Calculated properties

According to r2SCAN+rVV10 with HSE06 band edges, R-3m SrSn2As2(0001) on P42/mnm MgF2(100) (remark: this method failed a lab check: a barrier's change between two metals on one substrate) has a Schottky barrier height for electrons of 2.00 eV and a Schottky barrier height for holes of 7.63 eV.